DFT results

formula, symmetry, theory, result
LiMoCl6, P1, r²SCAN+U+rVV10, Bader volume averaged over Li sites 3.4 Å3; Bader volume averaged over Mo sites 11.3 Å3; Bader volume averaged over Cl sites 28.4 Å3
Mg6ScS8, Fm-3m, r2SCAN meta-GGA, Bader volume averaged over Mg sites 5.6 Å3; Bader volume averaged over Sc sites 9.7 Å3; Bader volume averaged over S sites 29.6 Å3
Na₃FeBO₇P, "P2₁/m, #11", r²SCAN+U, Bader volume averaged over Na sites 8.6 Å3; Bader volume averaged over Fe sites 7.9 Å3; Bader volume averaged over B sites 1.8 Å3; Bader volume averaged over P sites 2.8 Å3; Bader volume averaged over O sites 16.2 Å3
ZnRh₄Ge₂, "P4/mmm, #123", r2SCAN meta-GGA, Bader volume averaged over Rh sites 16.5 Å3; Bader volume averaged over Zn sites 9.5 Å3; Bader volume averaged over Ge sites 12.2 Å3
C₁₅H₁₂F₃N₃, "P1̄, #2", r²SCAN+rVV10, Bader volume averaged over C sites 9.4 Å3; Bader volume averaged over H sites 6.6 Å3; Bader volume averaged over N sites 13.8 Å3; Bader volume averaged over F sites 14.6 Å3
Zn₂Sb, "C2/m, #12", r2SCAN meta-GGA, Bader volume averaged over Zn sites 15.9 Å3; Bader volume averaged over Sb sites 28.0 Å3
Zn₅PdTi₄, "P4/mmm, #123", r2SCAN meta-GGA, Bader volume averaged over Ti sites 12.1 Å3; Bader volume averaged over Pd sites 17.4 Å3; Bader volume averaged over Zn sites 17.0 Å3
C₄H₁₀BN₃, "P2₁/c, #14", r²SCAN+rVV10, Bader volume averaged over C sites 9.1 Å3; Bader volume averaged over H sites 7.4 Å3; Bader volume averaged over B sites 3.2 Å3; Bader volume averaged over N sites 12.5 Å3
Nb₄B₃C₂, "Cmcm, #63", r2SCAN meta-GGA, Bader volume averaged over Nb sites 11.6 Å3; Bader volume averaged over B sites 8.8 Å3; Bader volume averaged over C sites 11.6 Å3
MgSc₃O, "Cm, #8", r2SCAN meta-GGA, Bader volume averaged over Sc sites 18.6 Å3; Bader volume averaged over Mg sites 22.0 Å3; Bader volume averaged over O sites 13.0 Å3
Np(SO4)2, C2/m, r²SCAN+U, Bader volume averaged over Np sites 16.7 Å3; Bader volume averaged over S sites 3.3 Å3; Bader volume averaged over O sites 13.3 Å3
YAgRbCl₅, "C2/c, #15", r²SCAN+rVV10, Bader volume averaged over Rb sites 28.6 Å3; Bader volume averaged over Ag sites 24.4 Å3; Bader volume averaged over Y sites 13.9 Å3; Bader volume averaged over Cl sites 33.8 Å3
Mn2PtO6, P321, r²SCAN+U, Bader volume averaged over Mn sites 6.8 Å3; Bader volume averaged over Pt sites 11.7 Å3; Bader volume averaged over O sites 10.3 Å3
Pt₃Pd₂Sr, "P6/mmm, #191", r2SCAN meta-GGA, Bader volume averaged over Sr sites 17.2 Å3; Bader volume averaged over Pd sites 16.6 Å3; Bader volume averaged over Pt sites 20.2 Å3
CsFeBP₂O₉H, "P2₁/c, #14", r²SCAN+U, Bader volume averaged over Cs sites 35.3 Å3; Bader volume averaged over Fe sites 7.5 Å3; Bader volume averaged over H sites 3.2 Å3; Bader volume averaged over B sites 1.1 Å3; Bader volume averaged over P sites 2.8 Å3; Bader volume averaged over O sites 15.5 Å3
AgSn5, Cmmm, r2SCAN meta-GGA, Bader volume averaged over Ag sites 21.7 Å3; Bader volume averaged over Sn sites 26.7 Å3